Computed values

At the r2SCAN level, Ba3Si2O4Te3 [R3m] shows a unit cell volume (hexagonal axes, 36 atoms) of 923.4 Å³.
At the mBEEF level, Th₂As₂Se [P3̄m1, #164] shows a unit cell volume of 134.9 Å³ and a number of formula units Z of 1.
According to MACE-MPA-0+D3(BJ) (machine-learned potential), cubic perovskite YAlO3 [Pm-3m] has a unit cell volume of 50.04 Å³ and a number of formula units Z of 1.
According to TPSS, Ba₂LaTaO₆ [P4/mmm, #123] has a unit cell volume of 168.2 Å³, a number of atoms in the cell of 10 and a volume per atom of 16.82 Å³.